Calculated properties

Crystal, Space group, Case, Method, Remark, Result
aragonite-type PrBO3, -, at T = 600 K, r2SCAN, -, phonon thermal conductivity (κph) 2.3 W/m·K; lattice thermal conductivity without isotope scattering 2.6 W/m·K; κL at 100 nm grain size 2.0 W/m·K; phonon thermal diffusivity 0.79 mm²/s; volumetric heat capacity at constant volume 2.94 MJ/(m³ K); heat-capacity-weighted anharmonic linewidth-to-frequency ratio in percent 5.3
MnCr2Se6, C2/m, at T = 600 K, r²SCAN+rVV10, "metallic, and in good metals electrons carry most of the heat; the lattice part leaves out scattering by electrons, so may be too high", κL along a 1.6 W/m·K; lattice thermal conductivity κl in the b direction 4.8 W/m·K; lattice thermal conductivity along [001] 2.4 W/m·K
Sr3ZnPdO6, R-3c, at 300 K, r2SCAN, -, phonon thermal conductivity (κph) 2.5 W/m·K; lattice thermal conductivity without isotope scattering 2.5 W/m·K; κL at 100 nm grain size 2.1 W/m·K; phonon thermal diffusivity 0.98 mm²/s; volumetric heat capacity at constant volume 2.56 MJ/(m³ K); heat-capacity-weighted anharmonic linewidth-to-frequency ratio in percent 4.5
Sr5As2P6, C2/m, at T = 600 K, r²SCAN+rVV10, -, κL along a 1.5 W/m·K; lattice thermal conductivity κl in the b direction 1.6 W/m·K; lattice thermal conductivity along [001] 1.6 W/m·K